Task: estimate the r²SCAN+rVV10 result for Ba2Pd4GaSn (P-3m1).
Answer: mass density 7.54 g/cm³, energy relative to competing phases 65 meV atom⁻¹, cohesive energy per atom 4.28 eV/atom and DOS at E_F 0.52 per eV per atom